Compound; Space group; Theory; Remark; Result
UB2O6; C2/c, monoclinic; PBEsol+U+D4; -; "cell volume V (36 atoms) 456.2 Å³; volume per atom 12.67 Å³"
Y-Zr-Al compound Y2ZrAl6; P6/mmm, hexagonal; PET-OMat-S (machine-learned potential); -; cell volume V (9 atoms) 178.8 Å³
Hf3Rh4In; C2/m; PBEsol; -; "cell volume V (16 atoms) 268.5 Å³; volume per atom 16.78 Å³"
LaNiSb2; P4/nmm; r²SCAN; -; cell volume V (Z = 2) 197.2 Å³
copper gold selenide (CuAuSe4); P21/m, monoclinic; r²SCAN; -; "cell volume V (12 atoms) 271.2 Å³; volume per atom 22.60 Å³"
Ni2GeSi; Pmn21, orthorhombic; PBE; -; "cell volume V 103.8 Å³; number of formula units Z 2"
Hf3NbC2Si2; P3m1; PET-OMat-S (machine-learned potential); -; "cell volume V 121.6 Å³; number of formula units Z 1"
titanium vanadium molybdenum nitride (TiVMoN3); R3, rhombohedral; r²SCAN; -; cell volume V (hexagonal axes, 18 atoms) 168.1 Å³
RbNb3O6(TeO3)2; Pbcm, orthorhombic; r²SCAN; -; cell volume V (72 atoms) 1061 Å³
HfTi2SnO7; Cm; r²SCAN; -; cell volume V (22 atoms) 276.1 Å³
Fe-Co compound Fe3Co; Pmma, orthorhombic; PBEsol; -; "cell volume V (8 atoms) 88.94 Å³; volume per atom 11.12 Å³"
beta-LiAl; Fd-3m, cubic; r²SCAN; -; "cell volume V 253.4 Å³; number of atoms in the cell 16; volume per atom 15.84 Å³"
o-Ni4B3; -; r²SCAN; -; "cell volume V 229.9 Å³; number of atoms in the cell 28"
niningerite (MgS); -; PBEsol; -; "cell volume V 139.1 Å³; number of formula units Z 4"
SrCu3SbO5; C2/c, monoclinic; r²SCAN; -; "cell volume V 1180 Å³; number of atoms in the cell 80"
Mg3Y4Co2; P2/m; PBEsol; -; cell volume V (Z = 1) 207.3 Å³
Ta4WC5; R-3m; PET-OMat-S (machine-learned potential); -; "cell volume V (hexagonal axes, Z = 3) 332.2 Å³; volume per atom 11.07 Å³"
Cd-Al compound CdAl; R-3m, rhombohedral; PW91; -; cell volume V (hexagonal axes, Z = 3) 120.5 Å³
AgNaCl2; R-3m; PBE+D3; -; "cell volume V (hexagonal axes) 265.0 Å³; number of atoms in the cell 12"
Sn4Cd4S4TeSe3; Fmm2, orthorhombic; PBEsol; -; "cell volume V 1517 Å³; number of formula units Z 4"
Ti6Co4Si3Ge3; Amm2, orthorhombic; SevenNet-0 (machine-learned potential); -; "cell volume V 450.9 Å³; number of formula units Z 2"
cesium molybdenum bromide (Cs2MoBr5); P4/mmm, tetragonal; PBEsol; not the ground state; "cell volume V 300.9 Å³; number of atoms in the cell 8"
Zn-Ag compound ZnAg3; Pmmm, orthorhombic; SevenNet-0 (machine-learned potential); -; "cell volume V 69.10 Å³; number of formula units Z 1"
D022 TiAl3; -; r2SCAN+D3; -; "cell volume V (8 atoms) 123.0 Å³; volume per atom 15.37 Å³"
ruthenium silicide (RuSi); Immm, orthorhombic; HSE06; -; "cell volume V 104.6 Å³; number of atoms in the cell 8"
Ba2TiPbO6; P4/mmm; PBEsol; -; cell volume V (Z = 1) 141.2 Å³
TiGeO4; Cmmm, orthorhombic; PBE; -; cell volume V (12 atoms) 123.0 Å³
calcium silver bismuth antimonide (Ca4Ag16BiSb3); P-43m, cubic; r²SCAN; -; cell volume V (24 atoms) 506.9 Å³
LaScNiP2; P63mc; r²SCAN; -; cell volume V (Z = 2) 190.3 Å³
titanium tin oxide (TiSn5O12); Pc, monoclinic; HSE06; -; "cell volume V 423.7 Å³; number of atoms in the cell 36"
Ga2Al2P3As; Cmm2; GFN1-xTB (tight binding); -; "cell volume V 352.2 Å³; number of formula units Z 2"
orthorhombic LaYO3; Pnma, orthorhombic; r2SCAN+rVV10; -; "cell volume V 302.7 Å³; number of atoms in the cell 20"